We ran r2SCAN on Au1 Ga7 Sr2 [No. 99] and found that its electrons per atom (filled shells, Au 5d) is 9.6, its band centre from the Fermi level (filled shells, Au 5d) is -5.20 eV, its electrons per atom (filled shells, Ga 4s) is 1.1, its band centre from the Fermi level (filled shells, Ga 4s) is -6.40 eV, its electrons per atom (filled shells, Ga 4p) is 2.3 and its band centre from the Fermi level (filled shells, Ga 4p) is -3.30 eV. We ran r2SCAN on SrGe(PO4)2 [C2/m] and found that its electrons per atom (filled shells, O 2p) is 5.1 and its band centre from the valence band top (filled shells, O 2p) is -2.87 eV. We ran r2SCAN on Tl3Cd2F7 [I4/mmm] and found that its electrons per atom (filled shells, F 2p) is 5.7 and its band centre from the valence band top (filled shells, F 2p) is -2.23 eV. We ran r2SCAN on Ga7 Sn1 [No. 225] and found that its electrons per atom (filled shells, Sn 5p) is 2.2 and its band centre from the Fermi level (filled shells, Sn 5p) is -4.19 eV. We ran r2SCAN on Ba2CrO5 [C2/m] and found that its electrons per atom (filled shells, Ba 5p) is 5.9, its band centre from the valence band top (filled shells, Ba 5p) is -11.02 eV, its electrons per atom (filled shells, Cr 3d) is 3.9, its band centre from the valence band top (filled shells, Cr 3d) is -5.29 eV, its electrons per atom (filled shells, O 2p) is 4.9 and its band centre from the valence band top (filled shells, O 2p) is -3.17 eV. When Pb2AcUS6 [R3] is calculated with r2SCAN+rVV10, the electrons per atom (filled shells, Pb 6s) is 1.9, the band centre from the valence band top (filled shells, Pb 6s) is -6.48 eV, the electrons per atom (filled shells, Pb 6p) is 1.4, the electrons per atom (filled shells, Ac 6d) is 1.7, the electrons per atom (filled shells, Ac 5f) is 0.5 and the band centre from the valence band top (filled shells, Ac 5f) is -3.02 eV. We ran r2SCAN on Cu4 Ge4 Hf2 Zr1 [No. 71] and found that its electrons per atom (filled shells, Hf 5d) is 3.2, its band centre from the Fermi level (filled shells, Hf 5d) is -3.14 eV, its electrons per atom (filled shells, Zr 4d) is 3.2, its band centre from the Fermi level (filled shells, Zr 4d) is -2.64 eV, its electrons per atom (filled shells, Cu 3d) is 9.7 and its band centre from the Fermi level (filled shells, Cu 3d) is -4.18 eV. When ordered Ta0.5Nb0.5WB2 [No. 25] is calculated with r2SCAN, the electrons per atom (filled shells, B 2p) is 2.5 and the band centre from the Fermi level (filled shells, B 2p) is -5.52 eV. When La2Sc3Pt4 [P21/c] is calculated with r2SCAN, the electrons per atom (filled shells, La 5d) is 2.2, the band centre from the Fermi level (filled shells, La 5d) is -2.72 eV, the electrons per atom (filled shells, La 4f) is 0.2, the band centre from the Fermi level (filled shells, La 4f) is -2.44 eV, the electrons per atom (filled shells, Sc 3d) is 1.7 and the band centre from the Fermi level (filled shells, Sc 3d) is -2.44 eV. When RbLaPdO3 [C2/m] is calculated with r2SCAN, the electrons per atom (filled shells, Pd 4d) is 8.5, the band centre from the valence band top (filled shells, Pd 4d) is -2.54 eV, the electrons per atom (filled shells, O 2p) is 4.9 and the band centre from the valence band top (filled shells, O 2p) is -2.77 eV. When Bi1 Rh1 Te1 [No. 31] is calculated with r2SCAN, the electrons per atom (filled shells, Te 5s) is 1.8, the band centre from the Fermi level (filled shells, Te 5s) is -11.96 eV, the electrons per atom (filled shells, Te 5p) is 4.1 and the band centre from the Fermi level (filled shells, Te 5p) is -3.75 eV. When Fe2 Ir1 O6 [No. 58] is calculated with r2SCAN+U, the electrons per atom (filled shells, Fe 3d) is 5.6, the band centre from the valence band top (filled shells, Fe 3d) is -5.98 eV, the electrons per atom (filled shells, Ir 5d) is 6.1, the band centre from the valence band top (filled shells, Ir 5d) is -4.87 eV, the electrons per atom (filled shells, O 2p) is 5.0 and the band centre from the valence band top (filled shells, O 2p) is -3.36 eV. We ran r2SCAN on Mg6Pd2Cu [P-3m1] and found that its electrons per atom (filled shells, Pd 4d) is 9.7, its band centre from the Fermi level (filled shells, Pd 4d) is -3.18 eV, its electrons per atom (filled shells, Cu 3d) is 9.9 and its band centre from the Fermi level (filled shells, Cu 3d) is -3.08 eV. When Bi1 Mg1 O6 Pt1 [No. 102] is calculated with r2SCAN, the electrons per atom (filled shells, Bi 6s) is 1.1, the band centre from the Fermi level (filled shells, Bi 6s) is -9.50 eV, the electrons per atom (filled shells, Bi 6p) is 1.1, the band centre from the Fermi level (filled shells, Bi 6p) is -4.78 eV, the electrons per atom (filled shells, Pt 5d) is 7.3 and the band centre from the Fermi level (filled shells, Pt 5d) is -4.66 eV. When Ag7 Sb1 Se6 [No. 146] is calculated with r2SCAN, the electrons per atom (filled shells, Ag 4d) is 9.8, the band centre from the Fermi level (filled shells, Ag 4d) is -3.83 eV, the electrons per atom (filled shells, Sb 5s) is 1.6, the band centre from the Fermi level (filled shells, Sb 5s) is -9.68 eV, the electrons per atom (filled shells, Sb 5p) is 2.5 and the electrons per atom (filled shells, Se 4p) is 4.7. When F6 Mo1 Sn1 [No. 12] is calculated with r2SCAN+U, the electrons per atom (filled shells, Sn 5s) is 1.9, the band centre from the valence band top (filled shells, Sn 5s) is -3.42 eV, the electrons per atom (filled shells, Sn 5p) is 0.6, the band centre from the valence band top (filled shells, Sn 5p) is -5.51 eV, the electrons per atom (filled shells, Mo 4d) is 3.4 and the band centre from the valence band top (filled shells, Mo 4d) is -4.07 eV.